Within r²SCAN, CuBSe2 (space group Pna21) is found to have a largest longitudinal e of 0.20 C/m², a largest longitudinal d of 1.1 pC/N, a largest shear d of 1.6 pC/N, a size of hydrostatic d of 0.4 pC/N, a largest longitudinal g of 13.1 mV m/N and a largest thickness coupling k2 of 0.2 %.

Within r²SCAN, Pt6Ni5V (space group No. 65) is found to have a states at the Fermi level of 0.84 per eV per atom.

Zr2RhGe2 (space group P4/mbm) was studied in r²SCAN, where its calculated band gap equals 0.00 eV.

Co3Zr2Sc (space group No. 123) was studied in r²SCAN, where its magnetisation equals 0.27 T and its spin polarisation at Fermi level equals 54 %.